PBEsol predicts that Al$_{7}$CuLa$_{2}$ in P4mm has a resistivity at 300 K of 32.1 μΩ cm.

r2SCAN predicts that the 121Sb Mössbauer spectrum of La2Au3Sb in Pmm2 has an isomer shift against InSb (Sb) of 1.25 mm/s, a quadrupole coupling (Sb) of 9.23 mm/s, a field gradient Vzz (Sb) of -21.0 ×10²¹ V/m² and a field gradient's asymmetry (Sb) of 0.32.